| compound | space group | case | theory | remark | result |
|---|---|---|---|---|---|
| SnSi3CGe3 | P3m1 | - | GFN1-xTB (tight binding) | - | Θ_D (elastic) 334.6 K |
| rhombohedral KZn4P3 | #166 | Ni-on-Zn substitution, multiplicity 6, Wyckoff letter c, fractional position 0, 0, 0.2 | r2SCAN with HSE06 band edges | - | E(0/−) - E_VBM 0.07 eV; E_CBM - E(0/−) 1.12 eV; E(−/2−) - E_VBM 0.83 eV; E_CBM - E(−/2−) 0.37 eV |
| Er3Si5/AlSb(110) | - | - | r²SCAN | - | interface energy -0.10 J m-2 |
| monoclinic Y3Zn2In4 | #12 | - | r²SCAN | - | occupation n_5p per In atom 2.5; occupied In 5p band center relative to the Fermi level -2.60 eV |
| tetragonal BaZnAlSi2 | #119 | - | r²SCAN | - | absolute value of the nuclear quadrupole coupling constant of zinc 3.21 MHz; highest nuclear quadrupole resonance frequency of zinc 0.964 MHz; electric field gradient (EFG) V_zz at aluminum nuclei -1.58 ×10²¹ V/m²; (V_xx − V_yy)/V_zz at the Al site 0.00; absolute value of the nuclear quadrupole coupling constant of aluminum 5.61 MHz; highest nuclear quadrupole resonance frequency of aluminum 1.68 MHz |
| tetragonal YScSe | #129 | ε_biax = -0.8% in the (001) plane | GGA-PBEsol | - | V/N 20.8 A^3/atom |
| RbSbO2 | C2/c | electrons | HSE06 + spin-orbit coupling | - | peak relaxation-time-normalized power factor at 300 K 4.6 ×10¹⁰ W/(m K² s); peak relaxation-time-normalized power factor at 600 K 12 ×10¹⁰ W/(m K² s); peak relaxation-time-normalized power factor at 900 K 22 ×10¹⁰ W/(m K² s) |
| orthorhombic LaFe4Al | #65 | - | r²SCAN | - | plasma frequency 2.23 eV; rms Fermi velocity ⟨v_F²⟩^(1/2) 2.25 ×10⁵ m/s; ρ_0 × λ 24.0 ×10⁻¹⁶ Ω m²; ħω_p,min 1.10 eV; maximum plasma frequency 3.13 eV; ρ × λ (best axis) 12.4 ×10⁻¹⁶ Ω m² |
| trigonal BaRu2O6 | #162 | T/K = 300 | r²SCAN | - | median v_g of heat-carrying phonons along the κ_max direction 2.1 km s⁻¹; median phonon scattering time for heat-carrying modes in the direction of best heat conduction 7.2 ps |
| TiV2Co | Immm | - | r²SCAN | - | Ti 3d PDOS at E_F (states/eV/Ti atom) 0.71; V 3d PDOS at E_F (states/eV/V atom) 0.97; Co 3d PDOS at E_F (states/eV/Co atom) 0.44 |
| tetragonal Ti5VPt2 | #115 | - | r²SCAN | - | V/N 15.5 A^3/atom |
| tetragonal YLuZnIn | #119 | - | optB88-vdW | doubtful: it includes the strain energy of another functional's geometry | ΔH_mix relative to Y2ZnIn (Fm-3m) and Lu2ZnIn (Fm-3m) 0.126 meV atom⁻¹ |
| tetragonal FeAuTe2 | #122 | - | r2SCAN+rVV10 | - | compression modulus 59 GPa |
| monoclinic As2Se2S (1 0 2) surface | #12 | - | r2SCAN+rVV10 | - | surface energy per unit area 0.25 J m-2 |
| orthorhombic K2CuAs | #63 | - | r2SCAN+rVV10 | - | mean K on-site force constant 30 N/m; mean Cu on-site force constant 82 N/m; mean As on-site force constant 106 N/m |
| orthorhombic BeSiN2 | #33 | native N interstitial | DD-RSH-CAM | - | E(0/−) - E_VBM 4.06 eV; E_CBM - E(0/−) 3.44 eV; E(−/3−) - E_VBM 6.10 eV; E_CBM - E(−/3−) 1.41 eV |
| tetragonal YCuGa3 | #119 | - | r²SCAN | - | V/N 17.5 A^3/atom |
| monoclinic Ba4Mg3In2 | #12 | - | r²SCAN | - | G 10.0 GPa; Young's modulus E 25.1 GPa; negative ratio of transverse to axial strain 0.26; density ρ 4.02 g cm⁻³; bulk modulus (K) 16.3 GPa; universal anisotropy index A^U 1.1 |
| Yb(IO3)3·2H2O | P-1 | - | r2SCAN+rVV10 shifted to the HSE06 gap | - | zero-frequency electronic refractive index 1.81; ε_∞ 3.28; index of refraction at 589 nm 1.83; optical anisotropy Δn in the long-wavelength limit 0.041; Δn at 589 nm 0.044; constringence 54 |
| cubic Pd2ZrGa | #225 | - | HSE06+D3 | - | E_form -0.91 eV/atom |
| polar orthorhombic ZrO2 | - | interstitial Ni, in the growth regime where the defect forms most readily | r2SCAN with HSE06 band edges | further charges may be stable | formation energy (E_F = E_g/2) 2.63 eV |
| orthorhombic ZnIn8Bi2 | #71 | - | r²SCAN | - | plasma frequency 5.58 eV; rms Fermi velocity ⟨v_F²⟩^(1/2) 8.54 ×10⁵ m/s; ρ_0 × λ 14.3 ×10⁻¹⁶ Ω m²; ħω_p,min 5.29 eV; maximum plasma frequency 5.83 eV; ρ × λ (best axis) 13.2 ×10⁻¹⁶ Ω m² |
| triclinic HgGaAlSeTe3 | #1 | - | r²SCAN | - | lowest zone-centre optic mode frequency (negative when imaginary) 38.55 1/cm |
| cubic Cu2MgMn3O8 | #212 | - | HSE | - | largest magnitude of the magnetisation integrated over one Mn-centred atomic sphere 2.85 μB; largest magnitude of the magnetisation integrated over one Cu-centred atomic sphere 0.18 μB |
| o-TbMnO3 | - | - | r2SCAN+U | - | mass-specific isochoric heat capacity at 298 K 0.375 J/(g K) |
| Tm2O2(CN2) | P-3m1 | at 300 K | r²SCAN | - | frequency at 50% cumulative lattice thermal conductivity 74 1/cm; frequency at 90% cumulative lattice thermal conductivity 168 1/cm |
| monoclinic Co2Pd8Pt | #12 | - | r²SCAN | - | saturation magnetic polarisation J_s 0.52 T; Fermi-level spin polarization -52 % |
| monoclinic Rh2GaAs | #14 | - | r²SCAN | - | worst-axis resistivity scaling figure of merit ρ_0 × λ 35.1 ×10⁻¹⁶ Ω m² |
| trigonal SiO2(01-11)/tetragonal Ca4Sb2O(001) junction | - | - | r2SCAN+rVV10 | - | minimum distance across the interface d_min 2.13 angstrom |
| hexagonal RbLu(SeO3)2 | #186 | - | r2SCAN shifted to the HSE06 gap | - | ordinary-ray index of refraction at a wavelength of 589 nm 1.82; c-axis refractive index at 589 nm 1.66 |
| monoclinic Cs3Ca2NpS6 | #12 | - | r2SCAN+rVV10 | - | effective valence band density of states (300 K) 2.4e+20 per cm³; E(VB) − E(VB−1) in the spin channel of the valence-band maximum 0.06 eV; ΔE to VB top of opposite spin 0.58 eV |
| orthorhombic Ag3Sn(001)/SnSe(100) (Pnma) junction | - | - | r2SCAN+rVV10 | - | minimum distance across the interface d_min 2.86 angstrom; interface dipole barrier 0.33 eV |